DFT results

We ran HSE06 + SOC on electrons in NbRhSn in F-43m and found that its maximum power factor divided by relaxation time at 300 K is 8.1 ×10¹⁰ W/(m K² s), its maximum power factor divided by relaxation time at 600 K is 22 ×10¹⁰ W/(m K² s) and its maximum power factor divided by relaxation time at 900 K is 52 ×10¹⁰ W/(m K² s). We ran HSE06 + SOC on electrons in Ca2Mg(PO4)2·2H2O in P-1 and found that its maximum power factor divided by relaxation time at 300 K is 2.9 ×10¹⁰ W/(m K² s), its maximum power factor divided by relaxation time at 600 K is 8.0 ×10¹⁰ W/(m K² s) and its maximum power factor divided by relaxation time at 900 K is 14 ×10¹⁰ W/(m K² s). We ran HSE06 + SOC on conduction electrons in GeS2 in P42/nmc, #137 and found that its maximum power factor divided by relaxation time at 300 K is 20 ×10¹⁰ W/(m K² s), its maximum power factor divided by relaxation time at 600 K is 58 ×10¹⁰ W/(m K² s) and its maximum power factor divided by relaxation time at 900 K is 99 ×10¹⁰ W/(m K² s). When conduction electrons in BaTeS3 in Pnma, #62 is calculated with HSE06 + SOC, the maximum power factor divided by relaxation time at 300 K is 9.2 ×10¹⁰ W/(m K² s), the maximum power factor divided by relaxation time at 600 K is 17 ×10¹⁰ W/(m K² s) and the maximum power factor divided by relaxation time at 900 K is 23 ×10¹⁰ W/(m K² s). We ran HSE06 + SOC on positive charge carriers (holes) in Cd5SeS4 in R3m, #160 and found that its maximum power factor divided by relaxation time at 300 K is 2.6 ×10¹⁰ W/(m K² s), its maximum power factor divided by relaxation time at 600 K is 7.1 ×10¹⁰ W/(m K² s) and its maximum power factor divided by relaxation time at 900 K is 13 ×10¹⁰ W/(m K² s). When electrons in Mg2CdZn2Te5 in I-4m2 is calculated with r²SCAN + SOC, the largest ratio of power factor to scattering time at 300 K with a thermopower of at least 100 μV/K in magnitude is 1.5 ×10¹⁰ W/(m K² s) and the largest ratio of power factor to scattering time at 600 K with a thermopower of at least 100 μV/K in magnitude is 4.1 ×10¹⁰ W/(m K² s). We ran HSE06 + SOC on electrons in KAl(BH4)4 in Fddd and found that its maximum power factor divided by relaxation time at 300 K is 14 ×10¹⁰ W/(m K² s), its maximum power factor divided by relaxation time at 600 K is 30 ×10¹⁰ W/(m K² s) and its maximum power factor divided by relaxation time at 900 K is 39 ×10¹⁰ W/(m K² s). When conduction electrons in Tl3BiCl6 in P42/m, #84 is calculated with r²SCAN + SOC, the maximum power factor divided by relaxation time at 300 K is 5.8 ×10¹⁰ W/(m K² s), the maximum power factor divided by relaxation time at 600 K is 12 ×10¹⁰ W/(m K² s) and the maximum power factor divided by relaxation time at 900 K is 15 ×10¹⁰ W/(m K² s). We ran HSE06 + SOC on electrons in BaLaAuS3 in Cmcm and found that its maximum power factor divided by relaxation time at 300 K is 5.5 ×10¹⁰ W/(m K² s), its maximum power factor divided by relaxation time at 600 K is 17 ×10¹⁰ W/(m K² s) and its maximum power factor divided by relaxation time at 900 K is 30 ×10¹⁰ W/(m K² s). When conduction electrons in Ga4AsP3 in P-43m, #215 is calculated with r²SCAN + SOC, the maximum power factor divided by relaxation time at 300 K is 21 ×10¹⁰ W/(m K² s), the maximum power factor divided by relaxation time at 600 K is 73 ×10¹⁰ W/(m K² s) and the maximum power factor divided by relaxation time at 900 K is 140 ×10¹⁰ W/(m K² s). We ran r²SCAN + SOC on holes in Er2O2Se in P-3m1 and found that its maximum power factor divided by relaxation time at 300 K is 5.8 ×10¹⁰ W/(m K² s), its maximum power factor divided by relaxation time at 600 K is 14 ×10¹⁰ W/(m K² s) and its maximum power factor divided by relaxation time at 900 K is 28 ×10¹⁰ W/(m K² s). When electrons in CaAg2MgF6 in P21/c is calculated with r²SCAN + SOC, the maximum power factor divided by relaxation time at 900 K is 15 ×10¹⁰ W/(m K² s).